Calculated properties

| Crystal | Symmetry | Method | Tl 6s partial density of states at the Fermi level per eV per Tl atom | Tl 6p partial density of states at the Fermi level per eV per Tl atom | Br 4p partial density of states at the Fermi level per eV per Br atom |
|---|---|---|---|---|---|
| Cs$_2$RbTl$_2$Br$_7$ | I4/mmm | r2SCAN+rVV10 | 0.42 | 0.055 | 0.17 |